NaCuSe (P4/nmm) | r2SCAN | ε_static (polaron model input): 14.5